Simulation summary

## Co2P (dicobalt phosphide) (space group Fm-3m)
SevenNet-0 (machine-learned potential) results
unit cell volume (Z = 4): 138.3 Å³

## F6 Fr1 Rh1 (space group R-3)
r²SCAN results
unit cell volume (hexagonal axes): 438.0 Å³
number of formula units Z: 3

## TiMoCrMn (space group F-43m)
r²SCAN results
unit cell volume (16 atoms): 213.9 Å³

## Rb2HfBr4I2 (space group C2/m)
MS-PBEl results
unit cell volume (Z = 2): 793.4 Å³

## SbICl6 (space group P-421m)
SevenNet-l3i5+D3(BJ) (machine-learned potential) results
unit cell volume: 532.2 Å³
number of formula units Z: 2

## Se1 Te7 W4 (space group P3m1)
rev-vdW-DF2 results
unit cell volume: 297.7 Å³
number of formula units Z: 1
volume per atom: 24.81 Å³

## Hg4 Pb1 S3 Se2 (space group Imm2)
HSE06 results
unit cell volume (20 atoms): 582.6 Å³

## Cs4Mg7In2Sn2Sb12 (space group P23)
r2SCAN+rVV10 results
unit cell volume (54 atoms): 1867 Å³
volume per atom: 34.57 Å³

## Nb1 Si6 Ta2 (space group C222)
PBEsol results
unit cell volume (Z = 2): 257.6 Å³
volume per atom: 14.31 Å³

## ordered AgAlS0.5Te1.5 (space group P1)
PET-OMat-S (machine-learned potential) results
unit cell volume: 229.7 Å³
number of atoms in the cell: 8
volume per atom: 28.72 Å³

## ordered In0.5Ga0.25Al0.25N (space group I-4)
PET-OMat-S (machine-learned potential) results
unit cell volume: 214.6 Å³
number of atoms in the cell: 16
volume per atom: 13.41 Å³

## KNbB2O6 (space group Pmn21)
r²SCAN results
unit cell volume: 271.0 Å³
number of atoms in the cell: 20